{"compound": "SmAuBi₂", "space_group": "P4/nmm", "method": "r2SCAN+rVV10", "remark": "4f levels left out", "calculated band gap with spin-orbit coupling [eV]": 0.00}
{"compound": "La₆BiAs₅", "space_group": "C2/m", "method": "HSE06", "calculated band gap with spin-orbit coupling [eV]": 0.00}
{"compound": "hafnia", "space_group": "Pca2₁", "system": "Hf-site Mg adjacent to Hf-site Si", "method": "r2SCAN", "transition level above valence band (-2/-3) [eV]": 4.29}
{"compound": "CsRbVS₃", "space_group": "C2/m", "method": "r2SCAN+rVV10", "electron mass (at 13° from [101]) [m_e]": 1.9, "electron mass (at 9° from [10−1]) [m_e]": 4.5, "electron mass (along b) [m_e]": 9.7}
{"compound": "magnesium oxide", "system": "Mg-site Hf", "method": "DD-RSH-CAM", "zero phonon line (hole capture at charge +1) [eV]": 6.92, "relaxation energy (hole capture at charge +1) [eV]": 1.39, "mean phonon energy (hole capture at charge +1) [meV]": 82, "lower bound on the Huang Rhys factor (hole capture at charge +1)": 16.9, "classical barrier to nonradiative capture (hole capture at charge +1) [eV]": 5.49, "emission peak if radiative (hole capture at charge +1) [eV]": 5.53}
{"compound": "SrBi₂Al₂O₇", "space_group": "R32", "system": "at 300 K", "method": "r2SCAN", "isochoric heat capacity [MJ/(m³ K)]": 1.88}
{"compound": "BiIn₂GaS₆", "space_group": "P2₁/m", "system": "Ga-site Si, in the growth that favours it most", "method": "r2SCAN+rVV10 with HSE06 band edges", "remark": "further charges may be stable", "formation energy with Fermi level at valence band top (charge +1) [eV]": -1.35, "formation energy with Fermi level at valence band top (charge -1) [eV]": 3.76}
{"compound": "SrAg₂SiSe₃S", "space_group": "P1", "method": "r2SCAN+rVV10 and r2SCAN", "electron Frohlich coupling": 0.998, "electron polaron binding [meV]": 20, "electron polaron mass [m_e]": 0.28, "hole Frohlich coupling": 1.25, "hole polaron binding [meV]": 25, "hole polaron mass [m_e]": 0.45}
{"compound": "CaLaRh₂Al₄", "space_group": "Amm2", "method": "r2SCAN", "wavelength (dip in reflectance) [nm]": 510, "reflectance (dip in reflectance) [%]": 44}
{"compound": "Cu2CdSnTe3S", "space_group": "Cm", "method": "PET-OMat-S (machine-learned potential)", "bulk modulus [GPa]": 47}
{"compound": "Zn₂FeWO₆", "space_group": "P2₁/c", "method": "r2SCAN+U", "largest spin moment within a sphere [μB]": 3.39, "best other order less best altermagnet [meV per magnetic atom]": -4.6}
{"compound": "FeTi₀.₅Si₀.₅", "space_group": "Pm-3m", "system": "random solid solution", "method": "r2SCAN", "mixing energy [meV/atom]": -124.3, "interaction parameter [eV per shared site]": -0.994, "density [g/cm³]": 6.87, "volume above Vegard's law [%]": -0.2}
{"compound": "Ag2InSe3", "space_group": "Cc", "method": "r2SCAN+rVV10", "electrons per atom (filled shells, Ag 4d)": 9.7, "band centre from the Fermi level (filled shells, Ag 4d) [eV]": -3.62, "electrons per atom (filled shells, In 5s)": 1.0, "band centre from the Fermi level (filled shells, In 5s) [eV]": -6.16, "electrons per atom (filled shells, In 5p)": 1.6, "electrons per atom (filled shells, Se 4p)": 4.7}
{"compound": "NbCo4Ni", "space_group": "F-43m", "method": "r2SCAN", "states at the Fermi level [per eV per atom]": 1.18}
{"compound": "Rb₂NaBP₂", "space_group": "C2/m", "method": "r2SCAN+rVV10", "distance to the next valence band [eV]": 0.05}
{"compound": "KCu2NbSe4", "space_group": "Ama2", "system": "Ba on K's site, in the growth that favours it most", "method": "r2SCAN+rVV10 with HSE06 band edges", "remark": "further charges may be stable", "formation energy with Fermi level at valence band top (charge +1) [eV]": -0.60}
{"compound": "Ba₂CrNbSO₅", "space_group": "I4mm", "method": "LAK", "remark": "not the ground state", "largest spin moment on one atom [μB]": 2.839}
{"compound": "normal spinel magnesium orthotitanate", "space_group": "Fd-3m", "method": "r2SCAN", "energy above hull [meV/atom]": 0.0, "cohesive energy [eV/atom]": 5.95, "density [g/cm³]": 3.62, "lab value": "density 3520 kg/m³, or 3.52 g/cm³ (cubic)"}
{"compound": "HfNb₂Pd", "space_group": "P4mm", "method": "r2SCAN", "permittivity at 633 nm (ε1)": -7.5, "permittivity at 633 nm (ε2)": 29}
{"compound": "CaMnFeGe₂", "space_group": "I-4m2", "method": "r2SCAN", "plasma frequency [eV]": 1.18, "rms Fermi velocity [×10⁵ m/s]": 1.96, "resistivity times mean free path [×10⁻¹⁶ Ω m²]": 75.0, "lowest plasma frequency [eV]": 0.38, "highest plasma frequency [eV]": 1.42, "resistivity times mean free path along best axis [×10⁻¹⁶ Ω m²]": 52.1}
{"compound": "GeSb₂Se₄", "space_group": "R3m", "method": "HSE06", "calculated band gap [eV]": 0.32}
{"compound": "TiRuP", "space_group": "P-62m", "method": "r2SCAN", "shear modulus [GPa]": 109, "Young's modulus [GPa]": 284, "Poisson ratio": 0.30, "density [g/cm³]": 7.29, "hydrostatic bulk modulus [GPa]": 235, "universal anisotropy index": 0.05}
{"compound": "Ti₄O₃N", "space_group": "Pm-3m", "method": "r2SCAN", "net magnetic moment [μB/atom]": 0.03}
{"compound": "ordered Hf₀.₁₂₅Ti₀.₈₇₅S", "space_group": "P-6m2", "method": "r2SCAN", "volume [Å³/atom]": 15.2}